{"formula": "rhombohedral CuAu₂Sr", "sg": "R-3m", "xc": "DFT-PBEsol", "unit cell volume (hexagonal axes, 12 atoms) [Å³]": 264.9}
{"formula": "rutile titanium dioxide", "sg": "P4₂/mnm", "xc": "PET-OMAD-S+D3(BJ) (machine-learned potential)", "unit cell volume (Z = 2) [Å³]": 60.94}
{"formula": "tetragonal ZnAgCu₂", "sg": "P4mm", "xc": "DFT-PBEsol", "unit cell volume [Å³]": 52.87, "number of atoms in the cell": 4}
{"formula": "triclinic SnIn₂S₅", "sg": "P1", "xc": "DFT-PBEsol", "unit cell volume [Å³]": 230.9, "number of atoms in the cell": 8}
{"formula": "hexagonal Th₃SeS₂", "sg": "P-6m2", "xc": "DFT-r2SCAN", "unit cell volume (6 atoms) [Å³]": 152.9}
{"formula": "orthorhombic Mn₅LaPr₂Ge", "sg": "Imma", "xc": "DFT-PBE", "unit cell volume [Å³]": 770.8, "number of atoms in the cell": 36}
{"formula": "LuHfIr2", "sg": "P4/mmm", "xc": "DFT-r2SCAN", "unit cell volume (Z = 1) [Å³]": 72.24}
{"formula": "tetragonal SnZrBa₂O₆", "sg": "P4/mmm", "xc": "AM05", "unit cell volume [Å³]": 144.0, "number of formula units Z": 1}
{"formula": "Ni5Ga2Te2", "sg": "P-3m1", "xc": "DFT-r2SCAN", "unit cell volume [Å³]": 146.0, "number of atoms in the cell": 9}
{"formula": "cubic Bi₄Na₃", "sg": "I-43d", "xc": "r²SCAN+rVV10", "unit cell volume [Å³]": 841.4, "number of atoms in the cell": 28}
{"formula": "CsWBr6", "sg": "R-3m", "xc": "SevenNet-l3i5 (machine-learned potential)", "unit cell volume (hexagonal axes) [Å³]": 922.1, "number of formula units Z": 3}
{"formula": "cubic TlMgCa₂", "sg": "Fm-3m", "xc": "DFT-r2SCAN", "unit cell volume [Å³]": 465.6, "number of formula units Z": 4}